Simulation summary

Calculations on Y4SiSe3 (Pm-3m) with r²SCAN yield a reflectivity (450 nm) of 30 %, a reflectivity (550 nm) of 28 %, a reflectivity (633 nm) of 29 % and a reflectivity (650 nm) of 30 %.
Calculations on rhombohedral Y$_2$InSe (R$\bar{3}$m) with r2SCAN+rVV10 yield a reflectivity (450 nm) of 35 %, a reflectivity (550 nm) of 51 %, a reflectivity (633 nm) of 56 % and a reflectivity (650 nm) of 55 %.
Calculations on tetragonal V$_5$W$_4$Rh (P4/mmm) with r²SCAN yield a reflectivity (450 nm) of 56 %, a reflectivity (550 nm) of 55 %, a reflectivity (633 nm) of 62 % and a reflectivity (650 nm) of 64 %.
Calculations on Zr2Co2Pd (P4/mbm) with r²SCAN yield a reflectivity (450 nm) of 53 %, a reflectivity (550 nm) of 57 %, a reflectivity (633 nm) of 59 % and a reflectivity (650 nm) of 58 %.
With r2SCAN+rVV10, we obtain for orthorhombic LaIn$_2$Bi$_2$ (Cmcm) a reflectivity (450 nm) of 66 %, a reflectivity (550 nm) of 68 %, a reflectivity (633 nm) of 69 % and a reflectivity (650 nm) of 71 %.
With r²SCAN, we obtain for orthorhombic Nb$_3$RuB$_7$ (Cmcm) a reflectivity (450 nm) of 56 %, a reflectivity (550 nm) of 63 %, a reflectivity (633 nm) of 66 % and a reflectivity (650 nm) of 66 %.
With r²SCAN, we obtain for Zr12ZnAl3 (P4/mmm) a reflectivity (450 nm) of 56 %, a reflectivity (550 nm) of 56 %, a reflectivity (633 nm) of 56 % and a reflectivity (650 nm) of 57 %.
Calculations on Mg4In5Sn (P4/mmm) with r²SCAN yield a reflectivity (450 nm) of 85 %, a reflectivity (550 nm) of 88 %, a reflectivity (633 nm) of 89 % and a reflectivity (650 nm) of 89 %.
With r²SCAN, we obtain for tetragonal CaAg$_4$In$_6$ (I$\bar{4}$2m) a reflectivity (450 nm) of 72 %, a reflectivity (550 nm) of 72 %, a reflectivity (633 nm) of 74 % and a reflectivity (650 nm) of 75 %.
With r²SCAN, we obtain for monoclinic Ca$_3$YHf$_2$As$_6$ (C2/m) a reflectivity (450 nm) of 30 %, a reflectivity (550 nm) of 41 %, a reflectivity (633 nm) of 40 % and a reflectivity (650 nm) of 40 %.
With r²SCAN, we obtain for La2Pt9Ga (Cmmm) a reflectivity (450 nm) of 57 %, a reflectivity (550 nm) of 62 %, a reflectivity (633 nm) of 64 % and a reflectivity (650 nm) of 64 %.
With r²SCAN, we obtain for LaAu3Sn (Cmcm) a reflectivity (450 nm) of 55 %, a reflectivity (550 nm) of 62 %, a reflectivity (633 nm) of 65 % and a reflectivity (650 nm) of 65 %.
Calculations on rhombohedral SrMgRhCu (R3m) with r²SCAN yield a reflectivity (450 nm) of 50 %, a reflectivity (550 nm) of 52 %, a reflectivity (633 nm) of 50 % and a reflectivity (650 nm) of 50 %.
Calculations on LaSc3Au2 (Pmc21) with r²SCAN yield a reflectivity (450 nm) of 47 %, a reflectivity (550 nm) of 51 %, a reflectivity (633 nm) of 54 % and a reflectivity (650 nm) of 56 %.
Calculations on tetragonal TiGaAl$_2$ (I4/mmm) with r²SCAN yield a reflectivity (450 nm) of 53 %, a reflectivity (550 nm) of 56 %, a reflectivity (633 nm) of 50 % and a reflectivity (650 nm) of 49 %.
Calculations on orthorhombic Dy$_3$Cu$_4$Ge$_4$ (Immm) with r²SCAN yield a reflectivity (450 nm) of 47 %, a reflectivity (550 nm) of 43 %, a reflectivity (633 nm) of 48 % and a reflectivity (650 nm) of 49 %.
With r²SCAN, we obtain for LaMg8Al4 (I4/mmm) a reflectivity (450 nm) of 75 %, a reflectivity (550 nm) of 77 %, a reflectivity (633 nm) of 76 % and a reflectivity (650 nm) of 76 %.
With r²SCAN, we obtain for tetragonal Ba$_2$In$_7$Sn (P$\bar{4}$m2) a reflectivity (450 nm) of 64 %, a reflectivity (550 nm) of 59 %, a reflectivity (633 nm) of 59 % and a reflectivity (650 nm) of 59 %.
Calculations on orthorhombic CaPtZn$_2$Ge (Imm2) with r²SCAN yield a reflectivity (450 nm) of 44 %, a reflectivity (550 nm) of 57 %, a reflectivity (633 nm) of 66 % and a reflectivity (650 nm) of 66 %.
Calculations on orthorhombic ordered Hf$_{0.5}$Zr$_{0.5}$In (Cmmm) with r²SCAN yield a reflectivity (450 nm) of 45 %, a reflectivity (550 nm) of 46 %, a reflectivity (633 nm) of 48 % and a reflectivity (650 nm) of 48 %.
Calculations on fluorite-type gadolinium dihydride with r²SCAN yield a reflectivity (450 nm) of 23 %, a reflectivity (550 nm) of 21 %, a reflectivity (633 nm) of 17 % and a reflectivity (650 nm) of 19 %.
With r²SCAN, we obtain for LaRh2GaAs (P4/nmm) a reflectivity (450 nm) of 47 %, a reflectivity (550 nm) of 44 %, a reflectivity (633 nm) of 47 % and a reflectivity (650 nm) of 48 %.
Calculations on tetragonal Y$_2$CrAgC (P4/mmm) with r²SCAN yield a reflectivity (450 nm) of 42 %, a reflectivity (550 nm) of 39 %, a reflectivity (633 nm) of 41 % and a reflectivity (650 nm) of 42 %.
Calculations on tetragonal LaCuAsP (I4/mmm) with r²SCAN yield a reflectivity (450 nm) of 43 %, a reflectivity (550 nm) of 40 %, a reflectivity (633 nm) of 44 % and a reflectivity (650 nm) of 45 %.
With r²SCAN, we obtain for tetragonal Zr$_3$Mn$_2$Fe (P4/mmm) a reflectivity (450 nm) of 45 %, a reflectivity (550 nm) of 44 %, a reflectivity (633 nm) of 48 % and a reflectivity (650 nm) of 49 %.
With r²SCAN, we obtain for Sr2Zn4Sn3Ge (P-4m2) a reflectivity (450 nm) of 56 %, a reflectivity (550 nm) of 57 %, a reflectivity (633 nm) of 51 % and a reflectivity (650 nm) of 50 %.
With r²SCAN, we obtain for trigonal Ag$_4$ZnAl$_7$ (P$\bar{3}$m1) a reflectivity (450 nm) of 73 %, a reflectivity (550 nm) of 75 %, a reflectivity (633 nm) of 81 % and a reflectivity (650 nm) of 81 %.
Calculations on cubic Sr$_3$Ag$_4$Al$_4$ (I$\bar{4}$3m) with r²SCAN yield a reflectivity (450 nm) of 57 %, a reflectivity (550 nm) of 61 %, a reflectivity (633 nm) of 59 % and a reflectivity (650 nm) of 58 %.
Calculations on rhombohedral SrCa$_2$Pd$_3$Pt$_6$ (R$\bar{3}$m) with r²SCAN yield a reflectivity (450 nm) of 56 %, a reflectivity (550 nm) of 65 %, a reflectivity (633 nm) of 64 % and a reflectivity (650 nm) of 64 %.
With r²SCAN, we obtain for Y3Zn3Al8 (Immm) a reflectivity (450 nm) of 62 %, a reflectivity (550 nm) of 62 %, a reflectivity (633 nm) of 60 % and a reflectivity (650 nm) of 60 %.
With r²SCAN, we obtain for monoclinic Ca$_4$Ag$_5$Zn$_2$ (P2/m) a reflectivity (450 nm) of 66 %, a reflectivity (550 nm) of 73 %, a reflectivity (633 nm) of 69 % and a reflectivity (650 nm) of 69 %.
Calculations on NdCu4Ag (F-43m) with r²SCAN yield a reflectivity (450 nm) of 50 %, a reflectivity (550 nm) of 57 %, a reflectivity (633 nm) of 58 % and a reflectivity (650 nm) of 59 %.